Calculated properties

Bi2SnF8 [C2/m] by r²SCAN -> hole effective mass at 2 degrees from the direction perpendicular to the bc plane 2.2 mₑ, effective hole mass parallel to b 2.4 mₑ, mh at 2° to [001] 4.9 mₑ
SrPtIrO6 [P312] by r²SCAN -> hole eff. mass (ab plane) 2.4 mₑ, c-axis hole effective mass 16 mₑ
CrUO4 [Pbcn] by r²SCAN+U -> mh* (∥ a) 2.8 mₑ, c-axis hole effective mass 14 mₑ
VMo2S4 [C2/c] by r²SCAN -> valence-band hole effective mass at an angle of 12° to the reciprocal axis c* 1.1 mₑ, effective hole mass parallel to b 1.2 mₑ, hole effective mass at 12° from the a axis 5.9 mₑ